La2CaAs3 (P-3m1, #164) / r2SCAN+rVV10 / mean imaginary dielectric constant ε₂ due to interband transitions at wavelengths of 800 to 2500 nm: 12
Cu2CaSb2 (P4/nmm, #129) / r2SCAN / mean imaginary dielectric constant ε₂ due to interband transitions at wavelengths of 800 to 2500 nm: 11
CuPaGe (P-6m2, #187) / r2SCAN / mean imaginary dielectric constant ε₂ due to interband transitions at wavelengths of 800 to 2500 nm: 30
Cu7S4 (Pnma, #62) / r2SCAN / mean imaginary dielectric constant ε₂ due to interband transitions at wavelengths of 800 to 2500 nm: 4.6
Ga4Ir5Ta (P4/mmm, #123) / r2SCAN / mean imaginary dielectric constant ε₂ due to interband transitions at wavelengths of 800 to 2500 nm: 24
IrRhZr2Ge2 (Pmc21, #26) / r2SCAN / mean imaginary dielectric constant ε₂ due to interband transitions at wavelengths of 800 to 2500 nm: 22
CuIrLaGe2 (I-4m2, #119) / r2SCAN / mean imaginary dielectric constant ε₂ due to interband transitions at wavelengths of 800 to 2500 nm: 30
Y3Zr3NiTe2 (P-62m) / r2SCAN / mean imaginary dielectric constant ε₂ due to interband transitions at wavelengths of 800 to 2500 nm: 27
GaHfRu2 (P4/mmm, #123) / r2SCAN / mean imaginary dielectric constant ε₂ due to interband transitions at wavelengths of 800 to 2500 nm: 14
Pt5Ir (C2/m, #12) / r2SCAN / mean imaginary dielectric constant ε₂ due to interband transitions at wavelengths of 800 to 2500 nm: 73
AuSc4PSe2 (P2/m, #10) / r2SCAN / mean imaginary dielectric constant ε₂ due to interband transitions at wavelengths of 800 to 2500 nm: 23
CoGe4 (P3121, #152) / r2SCAN / mean imaginary dielectric constant ε₂ due to interband transitions at wavelengths of 800 to 2500 nm: 36